Within HSE06, ordered Hg0.2Zn0.8Te0.8S0.2 [No. 82] is found to have a lowest Γ-point phonon frequency excluding acoustic modes (imaginary reported as negative) of 46.35 1/cm.
InBN2 [No. 115] was studied in r²SCAN, where its lowest Γ-point phonon frequency excluding acoustic modes (imaginary reported as negative) equals 248.7 1/cm, its κ_l,avg (300 K) equals 26.48 W/(m·K), its lattice thermal conductivity κ_⊥ (normal to c) at 300 K equals 28.32 W/(m·K) and its average lattice thermal conductivity of the isotopically pure crystal at 300 K equals 26.63 W/(m·K).